| Formula | Space group | Theory | Result |
|---|---|---|---|
| BaAgScSeS2 | Cmcm | r2SCAN | unit cell volume (Z = 4) 576.5 Å³ |
| BaSr2MgSi2O8 | P-3m1 | CAM-B3LYP | volume of the unit cell (Z = 1) 184.3 Å³ |
| aluminium antimonide | - | LDA | volume of the conventional unit cell 230.4 Å³; number of atoms in the cell 8; volume per atom 28.80 Å³ |
| CaRu2P2 | I4/mmm | PBEsol | unit cell volume (10 atoms) 156.6 Å³; volume per atom 15.66 Å³ |
| Zr13Zn2 | P-1 | r2SCAN | unit cell volume (15 atoms) 330.9 Å³ |
| Be5Si5C6N2 | P3m1 | r2SCAN | unit cell volume 156.2 Å³; number of atoms in the cell 18 |
| Au2Ag2SnSb | I4mm | PBEsol | unit-cell volume 239.3 Å³; number of atoms in the cell 12; volume per atom 19.94 Å³ |
| Hf4VCN4 | I4mm | PBEsol | cell volume V (Z = 2) 222.0 Å³; volume per atom 11.10 Å³ |
| SnIrO4 | Cmmm | r2SCAN | volume of the conventional unit cell (Z = 2) 137.6 Å³ |
| BeCO3 | R-3 | r2SCAN+rVV10 | volume of the unit cell (hexagonal axes, Z = 18) 1098 Å³; volume per atom 12.20 Å³ |
| Co4Pd3Ir | Immm | r2SCAN | unit cell volume 208.5 Å³; number of atoms in the cell 16; volume per atom 13.03 Å³ |
| Cs3TlTeS | P-1 | optB86b-vdW | unit cell volume 491.9 Å³; number of atoms in the cell 12; volume per atom 40.99 Å³ |
| TaSiBi | P4/nmm | PET-OMAD-S (machine-learned potential) | cell volume V 115.3 Å³; number of formula units Z 2 |
| WNi3Pd | Cm | r2SCAN | volume of the unit cell 122.8 Å³; number of formula units Z 2 |
| MgCd2S2Se | I4mm | r2SCAN | cell volume V 246.3 Å³; number of atoms in the cell 12 |
| NaCoMnGeO6 | P312 | r2SCAN | volume of the conventional unit cell (Z = 1) 117.4 Å³ |
| RbYS2 | R-3m | r2SCAN+rVV10 | cell volume V (hexagonal axes, Z = 3) 323.8 Å³ |
| Cs2K4Au3S2 | Immm | LDA | volume of the conventional unit cell 674.1 Å³; number of formula units Z 2 |
| Ta6In3C4 | P-6m2 | r2SCAN | cell volume (Z = 1) 192.5 Å³ |
| Ti3Pt2Zn | P-3m1 | r2SCAN | cell volume 93.90 Å³; number of atoms in the cell 6 |
| NiRuIr4 | Pmmm | r2SCAN | volume of the conventional unit cell 81.24 Å³; number of formula units Z 1 |
| HfTi8C | P63/mmc | r2SCAN | unit cell volume (Z = 2) 333.4 Å³ |
| Na2BaMgN2O8 | P-3 | MACE-MPA-0+D3(BJ) (machine-learned potential) | volume of the unit cell 165.0 Å³; number of atoms in the cell 14 |
| Ti3ZrBi2P2 | P-6m2 | PBEsol | volume of the conventional unit cell 304.3 Å³; number of formula units Z 2 |
| ordered Sn0.1Si0.4Ge0.5 | R3m | MACE-MPA-0 (machine-learned potential) | volume of the conventional unit cell (hexagonal axes) 693.4 Å³; number of atoms in the cell 30 |
| V3O2F4 | P42/mnm | r2SCAN | cell volume V (18 atoms) 202.0 Å³ |
| Sr2ZnTeO6 | I4/m | r2SCAN+U | cell volume (Z = 2) 251.2 Å³; volume per atom 12.56 Å³ |
| Li3MnF6 | C2/m | r2SCAN+U | volume of the conventional unit cell (Z = 4) 390.0 Å³; volume per atom 9.750 Å³ |
| ordered GaP0.125As0.75Sb0.125 | Pmm2 | GFN1-xTB (tight binding) | cell volume (16 atoms) 391.1 Å³ |
| SrSbO3 | R3 | PBEsol+D3(BJ) | conventional cell volume (hexagonal axes, Z = 6) 457.3 Å³ |
| Ti2MoCo4Al | P4/mmm | r2SCAN | conventional cell volume 103.7 Å³; number of formula units Z 1 |
| TaVO5 | P2/m | MACE-MPA-0 (machine-learned potential) | cell volume 184.8 Å³; number of atoms in the cell 14; volume per atom 13.20 Å³ |